| formula | symmetry | method | result |
|---|---|---|---|
| NiZrF<sub>6</sub> | Fm-3m | PBE+U | volume of the conventional unit cell (32 atoms) 524.2 Å³; volume per atom 16.38 Å³ |
| Gd<sub>4</sub>ReBr<sub>4</sub> | P4/ncc | r2SCAN+rVV10 | volume of the conventional unit cell 1055 Å³; number of atoms in the cell 36; volume per atom 29.30 Å³ |
| Mg<sub>2</sub>InSc<sub>3</sub>Cu<sub>6</sub> | Immm | r²SCAN | volume of the conventional unit cell 384.5 Å³; number of atoms in the cell 24 |
| FeTi<sub>3</sub>TaO<sub>10</sub> | Imma | r2SCAN+U | volume of the conventional unit cell (Z = 4) 714.6 Å³; volume per atom 11.91 Å³ |
| Pd6Sn2Ge | Pnma | r²SCAN | volume of the conventional unit cell (36 atoms) 585.7 Å³ |
| KNaAl<sub>2</sub>Sb<sub>8</sub> | Pmn2<sub>1</sub> | r2SCAN+rVV10 | volume of the conventional unit cell 760.1 Å³; number of formula units Z 2 |
| orthorhombic perovskite CaZrO<sub>3</sub> | - | r²SCAN | volume of the conventional unit cell 258.0 Å³; number of formula units Z 4 |
| beta-MnS | - | GGA-PBE | volume of the conventional unit cell 164.2 Å³; number of atoms in the cell 8 |
| BaAl<sub>2</sub>HfO<sub>6</sub> | P4/mmm | revPBE | volume of the conventional unit cell (Z = 1) 109.7 Å³ |
| PtNiCu<sub>2</sub> | P4/mmm | GGA-PBEsol | volume of the conventional unit cell 48.34 Å³; number of atoms in the cell 4 |
| BaMg<sub>2</sub>FeH<sub>8</sub> | P-3m1 | r²SCAN | volume of the conventional unit cell 123.0 Å³; number of formula units Z 1 |
| CuMn<sub>2</sub>Se<sub>3</sub> | Cmc2<sub>1</sub> | r2SCAN+rVV10 | volume of the conventional unit cell 550.6 Å³; number of formula units Z 4; volume per atom 22.94 Å³ |
| Zr<sub>3</sub>Fe<sub>4</sub>Ge<sub>4</sub> | Immm | r²SCAN | volume of the conventional unit cell (Z = 2) 345.2 Å³ |
| Sr<sub>2</sub>CuO<sub>2</sub>Cl<sub>2</sub> | I4/mmm | HSEsol | volume of the conventional unit cell 239.0 Å³; number of atoms in the cell 14 |
| Sc<sub>2</sub>AsSe | C2/m | GGA-PBEsol | volume of the conventional unit cell (Z = 2) 157.4 Å³ |
| LaB<sub>6</sub> | Pm-3m | DFT-LDA | volume of the conventional unit cell 69.04 Å³; number of formula units Z 1; volume per atom 9.862 Å³ |